Computed values

Within r²SCAN + spin-orbit coupling, tetragonal TiMnCo2Ir2Ga2 (space group P-4m2, no. 115) is found to have an orbital contribution to the Ti magnetic moment with spins oriented along the c axis of 0.000 Bohr magnetons.
Ti2CrAl (space group P4/mmm) was studied in r²SCAN + spin-orbit coupling, where its orbital contribution to the Ti magnetic moment with spins oriented along the c axis equals -0.004 Bohr magnetons and its μ_orb of Ti (spins ∥ a) equals -0.004 Bohr magnetons.